DFT-r2SCAN gives Zr₈Sn in I4/mmm, no. 139 an absorption cross section per unit volume of a small sphere in water from 400 to 700 nm of 14 μm²/μm³ and an absorption cross section per unit volume of a small sphere in water from 700 to 1350 nm of 4.3 μm²/μm³.
DFT-r2SCAN predicts that Sc₂SbSe in P-6m2, no. 187 has a reflectivity for light of wavelength 450 nm of 32 %, a reflectivity for light of wavelength 550 nm of 34 %, a reflectivity for light of wavelength 633 nm of 35 % and a reflectivity for light of wavelength 650 nm of 35 %.
DFT-r2SCAN gives Y₂MgIr₄Sn₃ in P-4m2, no. 115 an average interband ε₂ between 800 and 2500 nm of 30.
r²SCAN+U predicts that MnCrO₃ in P-1, no. 2 (remark: without LO-TO splitting) has a highest optical phonon frequency at Γ of 663 cm⁻¹.
DFT-r2SCAN predicts that YPtZn₃ in Cmcm, no. 63 has a plasma frequency ωp of 5.60 eV, a vF,rms of 6.63 ×10⁵ m/s, an electrical resistivity times electron MFP of 11.0 ×10⁻¹⁶ Ω m², a minimum plasma frequency of 5.16 eV, a largest intraband plasma frequency of 5.91 eV and a resistivity × MFP along the best axis of 9.88 ×10⁻¹⁶ Ω m².
DFT-HSE06 predicts that NaBrF₂ in R-3m, no. 166 (remark: doubtful: two programs disagree under PBEsol) has a refractive index at 193 nm of 1.984 and an extinction coefficient k at 193 nm of 0.034.
r²SCAN+rVV10 and r²SCAN gives zinc chloride in Pna2₁, no. 33 (remark: signs depend on the cell's orientation) a piezoelectric stress constant (e15) of -0.12 C/m2, a piezoelectric stress constant (e24) of -0.10 C/m2, a piezoelectric stress constant (e31) of -0.05 C/m2, a piezoelectric stress constant (e32) of -0.15 C/m2 and a piezoelectric stress constant (e33) of 0.27 C/m2.
DFT-r2SCAN predicts that Hg₄SSe₂Te in P2/m, no. 10 (remark: without LO-TO splitting) has a highest optical phonon frequency at Γ of 170 cm⁻¹.
DFT-PBEsol gives a Pd₆Ge₂S(10-10) slab in P-62m, no. 189 (17.9 Å film) a surface energy σ of 1.46 J/m^2.
r²SCAN+rVV10 with HSE06 band edges predicts that c-BN(100) contacted by L12 CuAu₃(100) (remark: this method failed a lab check: a barrier's change between two metals on one substrate) has an electron Schottky barrier of 3.89 eV and a hole Schottky barrier of 1.90 eV.
r²SCAN+rVV10 predicts that the 99Ru Mössbauer effect in Y₅Ru₂Te₂ in Cmcm, no. 63 has an average Mössbauer isomer shift (IS) referenced to ruthenium metal of 0.17 mm/s.
r²SCAN with HSE06 band edges predicts that C vacancy in Sc4C3 in I-43d (remark: further charges may be stable) has a number of unpaired electrons in the +2 charge state of 0.00, a number of unpaired electrons in the +1 charge state of 1 and a number of unpaired electrons in the 0 charge state of 0.00.
DFT-r2SCAN predicts that La₂Pt₂Si in Immm, no. 71 has an electric field gradient Vzz at La of 10.3 ×10²¹ V/m², an EFG asymmetry parameter η at the La site of 0.88, an absolute value of the nuclear quadrupole coupling constant of lanthanum of 51.5 MHz, a La NQR frequency ν_NQR (highest line) of 10.1 MHz, an electric field gradient Vzz at Si of -2.10 ×10²¹ V/m² and an EFG asymmetry parameter η at the Si site of 0.07.
DFT-HSE06 gives Zr₂N₂Te in Immm, no. 71 (+3% biaxial strain in the (001) plane, other dimensions held) a theoretical bandgap of 0.78 eV.
r²SCAN+rVV10 predicts that BaSi₂S₅ in Fd-3m, no. 227 has a bulk modulus of 36 GPa.
DFT-r2SCAN predicts that Y₅Co₂Bi in I4/mcm, no. 140 has an average Bader charge of Y of 1.27 e, an average Bader charge of Co of -2.15 e and an average Bader charge of Bi of -2.05 e.
DFT-HSE06 gives β-tin tetraborate a ΔEf of -2.28 eV atom⁻¹.
DFT-PBEsol gives a Rb₂RhF₆(11-20) slab in P-3m1, no. 164 (8.8 Å film) a work function Φ of 5.91 eV.
DFT-r2SCAN predicts that Ta₂Nb in P-3m1, no. 164 has an average Bader charge of Ta of -0.06 e and an average Bader charge of Nb of 0.12 e.
HSE03 predicts that Ni2In-type MnCoGe (+3% uniaxial strain along [11-20]) has a lowest optical phonon frequency at Γ (imaginary shown as negative) of 53.71 cm⁻¹.
DFT-r2SCAN gives V₃CS₃ in P2₁/m, no. 11 an average QTAIM atomic volume of V of 8.6 Å³, an average QTAIM atomic volume of C of 11.5 Å³ and an average QTAIM atomic volume of S of 20.7 Å³.
r²SCAN+rVV10 gives amorphous silicon titanium aluminum zirconium oxide (Si₀.₆₁Ti₀.₂₅Al₀.₀₈Zr₀.₀₆O₁.₉₆) (remark: a learned potential made the glass; this method failed its lab check; its conductivities tend to be low) an Allen-Feldman thermal conductivity at 100 K of 0.450 W/m·K, an Allen-Feldman thermal conductivity at 150 K of 0.619 W/m·K, an Allen-Feldman thermal conductivity at 200 K of 0.736 W/m·K, an Allen-Feldman thermal conductivity at 250 K of 0.820 W/m·K, an Allen-Feldman thermal conductivity at 400 K of 0.972 W/m·K and an Allen-Feldman thermal conductivity at 500 K of 1.03 W/m·K.
DFT (LDA) gives VWTaRu in F-43m, no. 216 (remark: without LO-TO splitting) a highest optical phonon frequency at Γ of 225 cm⁻¹.
r²SCAN+rVV10 predicts that cubic indium arsenide (110)/tetragonal hafnium oxide (100) has an interface separation energy of 0.767 J/m^2, a shortest nearest-neighbor distance across the interface of 2.18 Å and an interface dipole potential step ΔV of 0.961 eV.